When C12H8Br2O4S2 (C2/c, no. 15) is calculated with r2SCAN+rVV10, the C 2p orbital occupancy per atom is 2.5, the DOS-weighted average of E − E_VBM over occupied C 2p states is -6.50 eV, the H 1s orbital occupancy per atom is 0.6, the DOS-weighted average of E − E_VBM over occupied H 1s states is -6.57 eV, the O 2p orbital occupancy per atom is 4.1 and the DOS-weighted average of E − E_VBM over occupied O 2p states is -5.93 eV.
We ran DFT-r2SCAN on SrMg2P2 (P-3m1) and found that its V/N is 23 A^3/atom.